SnCuSb in F-43m / DFT (r2SCAN) / formation enthalpy: 0.12 eV atom⁻¹
YMnInS3 in Cmcm / DFT (r2SCAN) / energy separation to the next valence band of the same spin: 0.26 eV
Sc2Se3O9 in P63/m, zinc replacing scandium (ZnSc), growth conditions most conducive to defect formation / r2SCAN with HSE06 band edges / ΔHf (EF = E_VBM + Eg/2): 0.24 eV
Ti13Te24 in P-1 / r2SCAN+rVV10 / DOS(EF) (with SOC): 0.53 per eV per atom
ZnCuSc2 in P4/mmm / DFT (r2SCAN) / ε2^inter(3 eV): 9.7 / ε2^inter(5 eV): 9.5
C3H10CdCl3N in Pnma / r2SCAN+rVV10 shifted to the HSE06 gap / long-wavelength index of refraction: 1.67 / high-frequency dielectric constant: 2.79 / index of refraction at 589 nm: 1.69 / optical birefringence (λ → ∞): 0.018 / birefringence Δn at 589 nm: 0.020 / Abbe number Vd: 46
Hg2CdO6S in P-1 / DFT (r2SCAN) / C44: 14.5 GPa / C55: 6.4 GPa / C66: 19.7 GPa / C14: -8.9 GPa / C15: 1.1 GPa / C16: -2.9 GPa
NbCsB2O6 in Pmn21 / r2SCAN with HSE06 band edges / p-type limit of EF − EV: 1.75 eV